Simulation summary

DFT-PBEsol gives MgAgZn2Te4 (Ama2) a unit-cell volume of 950.7 Å³ and a number of atoms in the cell of 32.
hybrid DFT (HSE06) predicts that AlInTi2 (P4/mmm) has a unit cell volume of 69.62 Å³ and a number of formula units Z of 1.
r2SCAN+rVV10 gives Cd2Rb2Te2Se (C2/m) a unit cell volume of 501.1 Å³, a number of atoms in the cell of 14 and a volume per atom of 35.79 Å³.
hybrid DFT (HSE06) gives Pb3MgGeTe5 (R3m) a unit cell volume (hexagonal axes) of 935.6 Å³ and a number of formula units Z of 3.
DFT-PBEsol gives Zn2Cd2SeS3 (C2) a unit cell volume of 360.6 Å³ and a number of formula units Z of 2.
PET-OMat-S (machine-learned potential) predicts that beta-Pd3Mg has a unit cell volume of 62.48 Å³ and a number of atoms in the cell of 4.
DFT (LDA) gives NiFe2Mn (P4/mmm) (remark: doubtful) a unit cell volume (Z = 1) of 40.15 Å³.
r2SCAN+rVV10 gives CaSr2Br6 (P4_2/mnm) a cell volume of 658.6 Å³, a number of formula units Z of 2 and a volume per atom of 36.59 Å³.
optB88-vdW predicts that Ca4GdO(BO3)3 (Cm) has a volume of the conventional unit cell (36 atoms) of 452.2 Å³ and a volume per atom of 12.56 Å³.
SCAN+rVV10 gives MoV3Si2Ge2 (Pmm2) a unit cell volume (8 atoms) of 110.5 Å³.
DFT (r2SCAN) predicts that BiNdOS2 (P4/nmm) has a conventional cell volume (10 atoms) of 225.6 Å³.
r2SCANh gives HfTl2TeO6 (Fm-3m) a cell volume (40 atoms) of 533.2 Å³.
PW91 predicts that In3YN4 (Cmmm) has a unit cell volume of 219.5 Å³ and a number of atoms in the cell of 16.
DFT (r2SCAN) gives Os3YNdSi3 (P4/nmm) a volume of the conventional unit cell of 291.2 Å³ and a number of atoms in the cell of 16.
DFT (r2SCAN) predicts that Al2Ag3O4 (P-3m1) has a volume of the conventional unit cell (9 atoms) of 105.3 Å³ and a volume per atom of 11.70 Å³.
hybrid DFT (HSE06) predicts that PdPtMg2 (P4/mmm) has a unit cell volume of 62.40 Å³ and a number of formula units Z of 1.
PET-OMat-S (machine-learned potential) gives TiZrN2 (C2/m) a volume of the unit cell of 175.7 Å³ and a number of formula units Z of 4.
DFT (r2SCAN) gives TaW2N5 (Cmcm) a conventional cell volume (32 atoms) of 394.6 Å³.
DFT (r2SCAN) predicts that Ta3CN2 (P-62m) has a conventional cell volume of 65.82 Å³ and a number of atoms in the cell of 6.
DFT-PBE gives Zn3SSe2 (P3m1) a volume of the unit cell (Z = 1) of 134.6 Å³ and a volume per atom of 22.43 Å³.
DFT (r2SCAN) gives lanthanum manganese oxide (LaMnO3) (Pnma) a unit cell volume of 240.4 Å³, a number of atoms in the cell of 20 and a volume per atom of 12.02 Å³.
GFN1-xTB (tight binding) predicts that Ti7HfN4 (Imm2) has a cell volume V of 300.8 Å³, a number of formula units Z of 2 and a volume per atom of 12.53 Å³.
r2SCAN+U predicts that CrLuBa2O6 (Fm-3m) has a unit cell volume of 542.0 Å³, a number of atoms in the cell of 40 and a volume per atom of 13.55 Å³.
DFT-PBE gives magnesium tin nitride (MgSnN2) (P3m1) a conventional cell volume of 57.55 Å³ and a number of formula units Z of 1.
PET-OMat-S (machine-learned potential) gives rubidium dichloroiodate (RbICl2) (P6_3/mmc) a volume of the unit cell of 391.3 Å³ and a number of atoms in the cell of 8.
DFT-PBEsol gives LaRhSn3 (I4mm) a volume of the unit cell (Z = 2) of 244.5 Å³.
hybrid DFT (HSE06) predicts that Al2MgSe4 (I-4) has a unit-cell volume of 357.8 Å³, a number of atoms in the cell of 14 and a volume per atom of 25.55 Å³.
DFT-PBE predicts that InSc3N4 (I4/mmm) has a unit cell volume of 189.5 Å³, a number of atoms in the cell of 16 and a volume per atom of 11.84 Å³.
PET-OMat-S (machine-learned potential) gives VO2 (Fm-3m) a volume of the unit cell of 111.0 Å³, a number of atoms in the cell of 12 and a volume per atom of 9.250 Å³.
OFR2 gives GaCo4Ge3 (R3) a unit cell volume (hexagonal axes) of 287.0 Å³, a number of atoms in the cell of 24 and a volume per atom of 11.96 Å³.
DFT-PBE gives YP (Fm-3m) a unit cell volume of 182.2 Å³ and a number of formula units Z of 4.
r2SCAN+U predicts that FeVP2O8 (P1) has a unit cell volume (36 atoms) of 432.4 Å³.